[r²SCAN] Sr2Zr7O16 (space group R-3): lattice vibrational free energy at 50 K = 65 meV/atom, lattice vibrational free energy at 100 K = 64 meV/atom, lattice vibrational free energy at 200 K = 56 meV/atom, lattice vibrational free energy at 298 K = 40 meV/atom, lattice vibrational free energy at 600 K = -44 meV/atom, lattice vibrational free energy at 1000 K = -211 meV/atom